Q: What does r2SCAN+rVV10 shifted to the HSE06 gap give for AgGaTeSe [Cc]?
A: The n(0) is 2.88, the ion-clamped dielectric constant is 8.29, the n(589 nm) is 3.31, the static electronic birefringence is 0.035, the 589 nm birefringence is 0.084 and the direct absorption edge (α = 1 μm⁻¹) is 1.48 eV.